First-principles data

rhombohedral alumina (Al2O3) (R-3m) | PBE (remark: doubtful) | volume of the unit cell (hexagonal axes): 370.3 Å³ | number of atoms in the cell: 15 | volume per atom: 24.69 Å³